- Sr2Hf3O8 in C2/m, gap: HSE06, wavelength: 589, thickness: 500: r2SCAN with independent particles and HSE06's gap polarization anisotropy of the absorption onset 0.07 eV, linear absorption coefficient at a wavelength of 589 nm 0.00 per μm, photovoltaic efficiency limit for an absorber thickness of 500 nm 0.0 %, IPA optical dielectric constant 3.47, V-number 46.7
- pyrite-type ZnSe2 in Pa-3, gap: HSE06, wavelength: 589, thickness: 500: r2SCAN with independent particles and HSE06's gap polarization anisotropy of the absorption onset 0.00 eV, linear absorption coefficient at a wavelength of 589 nm 0.33 per μm, photovoltaic efficiency limit for an absorber thickness of 500 nm 14.8 %, IPA optical dielectric constant 9.21
- BaPbO3 in Imma, gap: own, wavelength: 589, thickness: 500: r2SCAN with independent particles and r2SCAN0's gap polarization anisotropy of the absorption onset 0.05 eV, linear absorption coefficient at a wavelength of 589 nm 10.97 per μm, photovoltaic efficiency limit for an absorber thickness of 500 nm 16.6 %, IPA optical dielectric constant 5.49
- RbAgZrSeS2 in P21/m, gap: HSE06, wavelength: 589, thickness: 500: r2SCAN with independent particles and HSE06's gap polarization anisotropy of the absorption onset 0.46 eV, linear absorption coefficient at a wavelength of 589 nm 1.39 per μm, photovoltaic efficiency limit for an absorber thickness of 500 nm 15.8 %, IPA optical dielectric constant 6.42